Computed values

Formula  Symmetry  Functional  Unscreened Drude plasma energy [eV]  Minimum unscreened plasma energy over polarizations [eV]  Lowest-energy plasmon [eV]  Localised surface plasmon Q factor (−ε1/ε2) for 633 nm light  Solar absorptance αs (opaque) [%]  Visible light transmittance of a 10 nm film [%]
Sn4PdNi3La2  P-4m2  DFT-r2SCAN  4.29  3.72  13.40  0.10  45  36
Ga4RhNi2La  R-3m  DFT-r2SCAN  4.06  2.71  14.01  0.03  43  30